DFT results

Task: estimate the r2SCAN+rVV10 result for a film of In (101) on Ag2BaS2 (0001).
Answer: minimum interfacial distance 2.81 Å and dipole-induced potential shift at the interface -0.118 eV

Q: What does DFT-r2SCAN give for orthorhombic Mn2N (space group Pbcn) (FM ordering) (remark: doubtful)?
A: The volume per atom is 10.0 Å³ per atom.

Q: What does DFT-r2SCAN give for orthorhombic LaYSi3 (space group Cmcm)?
A: The CIELAB lightness L* is 77, the a* (CIELAB colour) is -1, the CIE 1976 b* coordinate is 11 and the chroma in the CIE L*a*b* colour space is 11.

Q: What does DFT-PBEsol give for La2ScInO6 (space group R-3)?
A: The formation energy per atom is -3.06 eV/atom.

Q: What does LAK give for tetragonal BaTiO3 (space group P4mm) (at the r²SCAN equilibrium geometry)?
A: The calculated minimum direct band gap is 2.85 eV.
In the lab, BaTiO3 (P4mm) shows a smallest direct gap of 3.05 eV (tetragonal, single crystal, 298 K, from k^2 extrapolation, optical absorption edge).

Q: What does BEEF-vdW give for monoclinic K2CaSnS4 (space group P2/m)?
A: The direction-averaged hole mass m_h (harmonic mean) is 0.648 m_0, the Voigt–Reuss–Hill shear modulus is 23.80 GPa, the polycrystalline Young's modulus (Hill) is 58.84 GPa, the Poisson's ratio (Voigt–Reuss–Hill average) is 0.236 and the longitudinal wave velocity of the polycrystalline aggregate is 4.881 km/s.

Q: What does DFT-r2SCAN give for tetragonal Sc5Ni2Cu (space group I4/mcm)?
A: The Sc 3d projected DOS at the Fermi level (states/eV per Sc atom) is 1.03, the Ni 3d projected DOS at the Fermi level (states/eV per Ni atom) is 0.30 and the Cu 3d projected DOS at the Fermi level (states/eV per Cu atom) is 0.091.

Task: estimate the DFT-r2SCAN result for hexagonal Zr2TiAl3 (space group P63/mmc).
Answer: worst-axis ρ_0λ 27.5 ×10⁻¹⁶ Ω m² and degree of spin polarization of the current 30 %

Q: What does DFT-r2SCAN give for the orthorhombic BaCaSn3(001) surface (space group Cmce) (outermost layer a half-occupied layer of Ba, subsurface BaSn)?
A: The mean tensile surface stress (τ_11 + τ_22)/2 is 0.4 N/m.

Task: estimate the r2SCAN+U result for orthorhombic Sr3CaMn2Ti2O12 (space group Cmm2).
Answer: energy above the convex hull 28 meV/atom and theoretical density 5.14 g/cc

Q: What does r2SCAN+U give for triclinic Tb2Co(SO4)2(TeO3)2 (space group P-1)?
A: The single-axis rms displacement u_rms (Tb, 0 K) is 0.032 Å, the single-axis rms displacement u_rms (Co, 0 K) is 0.041 Å, the single-axis rms displacement u_rms (Te, 0 K) is 0.034 Å, the single-axis rms displacement u_rms (S, 0 K) is 0.042 Å and the single-axis rms displacement u_rms (O, 0 K) is 0.061 Å.

Q: What does DFT-r2SCAN give for tetragonal Mg2SiGeAs4 (space group I-4)?
A: The formation energy per atom is -0.40 eV/atom.

Q: What does DFT-r2SCAN give for orthorhombic Sr4MgSi2N6 (space group Fddd) (temperature: 300 K)?
A: The cubic-to-harmonic force ratio in percent at classical thermal displacements is 14, the four-phonon scattering as a percentage of all scattering of heat-carrying phonons is 11 and the coherences' conductivity κ_C as a percentage of total lattice thermal conductivity is 9.

Q: What does DFT-r2SCAN give for rhombohedral Ti2InN (space group R-3m)?
A: The ε″ (interband, 3 eV) is 14 and the ε″ (interband, 5 eV) is 9.8.

Q: What does r2SCAN+rVV10 shifted to the HSE06 gap give for monoclinic SnSb2F8 (space group C2/m)?
A: The photon energy hν at the 1 per micron onset of direct absorption is 4.45 eV, the calculated onset–gap separation (E_onset − E_gap) is 0.02 eV, the photon energy hν at the 10 per micron onset of direct absorption is 4.95 eV, the absorption coefficient at 589 nm from direct transitions is 0.00 per μm and the theoretical maximum power conversion efficiency of a 0.5 μm thick solar cell from direct absorption is 0.0 %.

Q: What does DFT-r2SCAN give for the (100) surface of Sr2Zn7 (space group Cmcm)?
A: The surface energy is 0.59 J m-2.

Q: What does PBEsol+DMFT give for Ca2CuF8 (space group C2/m)?
A: The maximum dynamically screened moment of a d shell in the paramagnetic state is 0.853 Bohr magnetons and the maximum short-time (τ = 0) d-shell moment is 1.275 Bohr magnetons.

Q: What does DFT-HSE06 give for monoclinic CaBiS2Br (space group C2/m)?
A: The formation energy per atom is -1.34 eV/atom.

Task: estimate the DFT-r2SCAN result for inverse spinel Zn2SnO4 (space group Imma) (at 300 K).
Answer: lattice thermal conductivity 13 W/(m·K), isotopically pure lattice thermal conductivity 13 W/(m·K), lattice thermal conductivity κ_L for 100 nm grains 6.2 W/(m·K), thermal diffusivity of the lattice 4.5 mm²/s, C_V/V 2.82 MJ/(m³ K) and C_v-weighted anharmonic phonon linewidth as % of frequency 2.2

Task: estimate the DFT-r2SCAN result for the orthorhombic YAsS(010) surface (space group Pnma) (7.5 Å thick).
Answer: conduction band minimum below the vacuum level 4.48 eV

Q: What does DFT-r2SCAN give for gamma-CuCl?
A: The formation energy per atom is -0.55 eV/atom.
In the lab, it shows a formation enthalpy of -137.2 kJ/mol (nantokite, 298 K).

Task: estimate the DFT-r2SCAN result for Hf2CS MAX phase.
Answer: calculated band-gap energy 0.00 eV

Q: What does DFT-r2SCAN give for monoclinic GaSi4C4N (space group C2)?
A: The total magnetic moment per atom is 0.00 Bohr magnetons per atom.

Q: What does r2SCAN and r2SCAN+rVV10 give for orthorhombic Ba2MgBiSb (space group Cmc21)?
A: The highest polar longitudinal optical phonon frequency is 236 cm⁻¹.